Simulation summary

## alpha-zinc metaphosphate
r²SCAN results
electrons per atom (filled shells, Zn 3d): 10
band centre from the valence band top (filled shells, Zn 3d): -3.25 eV
electrons per atom (filled shells, P 3p): 1.1
band centre from the valence band top (filled shells, P 3p): -5.90 eV
electrons per atom (filled shells, O 2p): 5.1
band centre from the valence band top (filled shells, O 2p): -3.10 eV

## Mg2 Se5 Sn4 Te1 (P3m1)
PET-OMAD-S (machine-learned potential) results
remark: without LO-TO splitting
highest zone-center phonon: 241 cm-1

## Ce1 Cr1 Ge3 (P6_3/mmc)
r²SCAN results
electrons per atom (filled shells, Ce 5d): 2.2
band centre from the Fermi level (filled shells, Ce 5d): -3.70 eV
electrons per atom (filled shells, Ce 4f): 1.2
band centre from the Fermi level (filled shells, Ce 4f): -0.59 eV
electrons per atom (filled shells, Cr 3d): 5.1
band centre from the Fermi level (filled shells, Cr 3d): -2.35 eV

## Au1 Mn1 Zn4 (P6/mmm)
r²SCAN results
permittivity at 633 nm (ε1): -3.8
permittivity at 633 nm (ε2): 23

## CrTeS (F-43m), at 300 K
r²SCAN results
median free path (heat carriers): 17 nm
median speed (heat carriers): 1.4 km/s
median lifetime (heat carriers): 11 ps

## Al1 Pd2 Sc3 (P4/mmm)
r²SCAN results
resistivity times mean free path along worst axis: 16.9 ×10⁻¹⁶ Ω m²

## Au1 Rh2 Sn4 (R-3m)
r²SCAN results
states at the Fermi level: 0.38 per eV per atom

## Ta2 Ti1 W1 (F-43m)
EAM (force field) results
shear modulus (Hill average): 77.46 GPa
Young's modulus (Hill average): 204.4 GPa
elastic constant C11: 255.2 GPa
elastic constant C12: 154.9 GPa
elastic constant C44: 103.7 GPa
Poisson's ratio (Hill average): 0.319

## CaBi4O9 (P2/c), O vacancy, site 2f at 0.5 0.43 0.25
r2SCAN with HSE06 band edges results
remark: further charges may be stable; From another starting structure this defect rearranged the whole cell, so a lower form exists, its energies are upper limits, and its levels may be wrong
zero phonon line (hole capture at charge -1): 1.56 eV
relaxation energy (hole capture at charge -1): 0.72 eV
mean phonon energy (hole capture at charge -1): 51 meV
lower bound on the Huang Rhys factor (hole capture at charge -1): 14.0
classical barrier to nonradiative capture (hole capture at charge -1): 0.25 eV
emission peak if radiative (hole capture at charge -1): 0.84 eV

## Mg6 Rh1 (Cmcm)
r²SCAN results
width of hyperbolic range: 0.00 eV
mean interband ε2 from 800 to 2500 nm: 43

## Ni1 Pd1 Sc1 Si3 (C2/m)
MS-PBEl results
density of states within about 0.4 eV of the Fermi level: 0.364 states/eV per atom

## In2 La2 Zn15 (R-3m)
r²SCAN results
electrons per atom (filled shells, La 5d): 3.3
band centre from the Fermi level (filled shells, La 5d): -2.37 eV
electrons per atom (filled shells, La 4f): 0.2
band centre from the Fermi level (filled shells, La 4f): -1.56 eV
electrons per atom (filled shells, Zn 3d): 10
band centre from the Fermi level (filled shells, Zn 3d): -7.88 eV

## K1 Rb2 S4 W1 (I-42m)
r2SCAN+SOC results
density of states within about 0.4 eV of the Fermi level: 0.568 states/eV per atom

## beta-silicon nitride, substitutional carbon on the silicon site neighboring substitutional carbon on the nitrogen site (CSi–CN)
r²SCAN results
lowest energy found relative to the nearest pair (charge -1, 3.11 Å apart): 1.26 eV
lowest energy found relative to the nearest pair (charge -1, 3.3 Å apart): 1.16 eV
lowest energy found relative to the nearest pair (charge -1, 3.38 Å apart): 1.13 eV
lowest energy found relative to the nearest pair (charge -1, 3.58 Å apart): 1.09 eV

## As2Te2S (R-3m), electrons
HSE06+SOC results
highest power factor over relaxation time (with a coefficient of at least 100 microvolt per K, 300 K): 2.8 ×10¹⁰ W/(m K² s)

## Bi5 Sb1 Se2 Te7 (Cm), sheet, 2 layers
rVV10 results
calculated smallest direct gap: 0.474 eV

## Bi2 O5 Ti1 (Cmc2_1)
HSE06 results
calculated least direct gap: 3.90 eV
density: 7.07 g/cm³
energy above competing phases: -8 meV/atom

## titanium tritelluride (P2_1/m)
r2SCAN+rVV10 results
elastic constant (C44): 20.6 GPa
elastic constant (C55): 4.3 GPa
elastic constant (C66): 15.8 GPa
elastic constant (C15): 0.7 GPa
elastic constant (C25): -0.3 GPa
elastic constant (C35): 0.1 GPa

## Au1 Cu2 Ti1 (F-43m)
r²SCAN results
states at the Fermi level per eV per atom of its element (Ti 3d): 2.12
states at the Fermi level per eV per atom of its element (Cu 3d): 0.17
states at the Fermi level per eV per atom of its element (Au 5d): 0.14

## Li2CeYTe4 (P2/m)
r2SCAN+rVV10 results
magnetic moment: 0.0 μB/atom

## (SiO2)0.684(Al2O3)0.184(P2O5)0.132 glass
r2SCAN+rVV10 results
remark: a learned potential made the glass; this method failed its lab check; its conductivities tend to be low
Allen-Feldman thermal conductivity (600 K): 1.03 W/(m K)

## In1 Pd2 Sr5 (I4/mcm)
r²SCAN results
colour CIELAB (L*): 79
colour CIELAB (a*): -1
colour CIELAB (b*): 3
colour CIELAB (C*): 3

## Ag2 Cu1 Zn1 (Imm2)
r²SCAN results
quadrupole coupling size (Zn): 2.38 MHz
highest NQR line (Zn): 0.707 MHz

## Rb2 Se4 Sn2 Sr1 (C2/m), substitutional phosphorus on the selenium site (PSe) (7-fold site), 1 in 12
r²SCAN results
substitution energy: 2.3 eV